{"formula": "Y5Mo2C7", "sg": "Cmmm", "xc": "r²SCAN", "product of resistivity and electron mean free path along the least favourable axis [×10⁻¹⁶ Ω m²]": 90.5}
{"formula": "Ba6Te3SI2", "sg": "C2/m", "xc": "r²SCAN+rVV10", "product of resistivity and electron mean free path along the least favourable axis [×10⁻¹⁶ Ω m²]": 41.4}
{"formula": "LaNiIr2Al4", "sg": "R-3m", "xc": "r²SCAN", "product of resistivity and electron mean free path along the least favourable axis [×10⁻¹⁶ Ω m²]": 32.9}
{"formula": "NiCuGa", "sg": "Cm", "xc": "r²SCAN", "product of resistivity and electron mean free path along the least favourable axis [×10⁻¹⁶ Ω m²]": 9.68}
{"formula": "LaAuSi3", "sg": "P2/m", "xc": "r²SCAN", "product of resistivity and electron mean free path along the least favourable axis [×10⁻¹⁶ Ω m²]": 68.7}
{"formula": "YbFe4Al8", "sg": "I4/mmm", "xc": "r²SCAN", "product of resistivity and electron mean free path along the least favourable axis [×10⁻¹⁶ Ω m²]": 24.7, "spin polarization of the current [%]": 21}
{"formula": "CrAg8", "sg": "I4/mmm", "xc": "r²SCAN", "product of resistivity and electron mean free path along the least favourable axis [×10⁻¹⁶ Ω m²]": 13.8, "spin polarization of the current [%]": -20}
{"formula": "LuCoC2", "sg": "Amm2", "xc": "r²SCAN", "product of resistivity and electron mean free path along the least favourable axis [×10⁻¹⁶ Ω m²]": 32.2}
{"formula": "Ba2Mg3In5", "sg": "P-4m2", "xc": "r²SCAN", "product of resistivity and electron mean free path along the least favourable axis [×10⁻¹⁶ Ω m²]": 32.6}
{"formula": "Zn2Al2Sn", "sg": "I4/mmm", "xc": "r²SCAN", "product of resistivity and electron mean free path along the least favourable axis [×10⁻¹⁶ Ω m²]": 9.99}
{"formula": "CrNi5Pd2", "sg": "I4/mmm", "xc": "r²SCAN", "product of resistivity and electron mean free path along the least favourable axis [×10⁻¹⁶ Ω m²]": 12.7, "spin polarization of the current [%]": 11}
{"formula": "Hf2TiZn", "sg": "P4/mmm", "xc": "r²SCAN", "product of resistivity and electron mean free path along the least favourable axis [×10⁻¹⁶ Ω m²]": 17.8}
{"formula": "Ag2CrO2", "sg": "P-3m1", "xc": "r²SCAN+U", "product of resistivity and electron mean free path along the least favourable axis [×10⁻¹⁶ Ω m²]": 26.8, "spin polarization of the current [%]": -23}
{"formula": "Ca3Ga2Si4", "sg": "C2/m", "xc": "r²SCAN", "product of resistivity and electron mean free path along the least favourable axis [×10⁻¹⁶ Ω m²]": 39.7}
{"formula": "VMn2Rh3", "sg": "Pmmm", "xc": "r²SCAN", "product of resistivity and electron mean free path along the least favourable axis [×10⁻¹⁶ Ω m²]": 24.4, "spin polarization of the current [%]": -3}
{"formula": "Ba4PtCu3", "sg": "Pmm2", "xc": "r²SCAN", "product of resistivity and electron mean free path along the least favourable axis [×10⁻¹⁶ Ω m²]": 39.5}